Computed values

When CaIr2As2 [P3221] is calculated with r²SCAN, the net magnetic moment is 0.00 μB/formula unit.

When NaAlH₄ (sodium tetrahydroaluminate) [I4₁/a] is calculated with r²SCAN, the total magnetic moment is 0.00 μB/formula unit.

When Nb₃Ir₃Ga₂As [I-4m2] is calculated with r²SCAN, the magnetic moment per formula unit is 0.00 μB.

We ran r2SCAN+rVV10 on MgZn₂Te₃ [Imm2] and found that its magnetic moment is 0.00 μB per formula unit.